DFT results

## junction between MgS and Cd0.125Mg0.875S, strained to GaAs (001)
HSE06 with spin–orbit coupling results
electron barrier from MgS into Cd0.125Mg0.875S: -0.295 eV
hole barrier from MgS into Cd0.125Mg0.875S: -0.189 eV
calculated E_g(MgS): 4.534 eV
calculated E_g(Cd0.125Mg0.875S): 4.050 eV

## junction between In0.5625Ga0.4375As and GaAs0.3125Sb0.6875, strained to InP (001)
HSE06 with spin–orbit coupling results
electron barrier from In0.5625Ga0.4375As into GaAs0.3125Sb0.6875: 0.605 eV
hole barrier from In0.5625Ga0.4375As into GaAs0.3125Sb0.6875: -0.554 eV
calculated E_g(In0.5625Ga0.4375As): 0.601 eV
calculated E_g(GaAs0.3125Sb0.6875): 0.652 eV

## junction between CdSe0.75Te0.25 and CdSe, strained to CdSe (110)
HSE06 with spin–orbit coupling results
electron barrier from CdSe0.75Te0.25 into CdSe: -0.143 eV
hole barrier from CdSe0.75Te0.25 into CdSe: 0.370 eV
calculated E_g(CdSe0.75Te0.25): 1.160 eV
calculated E_g(CdSe): 1.387 eV

## junction between In0.9375Ga0.0625As and In0.375Al0.625As0.5625P0.4375, strained to In0.625Al0.375As (001)
HSE06 with spin–orbit coupling results
electron barrier from In0.9375Ga0.0625As into In0.375Al0.625As0.5625P0.4375: 0.910 eV
hole barrier from In0.9375Ga0.0625As into In0.375Al0.625As0.5625P0.4375: 0.423 eV
calculated E_g(In0.9375Ga0.0625As): 0.341 eV
calculated E_g(In0.375Al0.625As0.5625P0.4375): 1.67 eV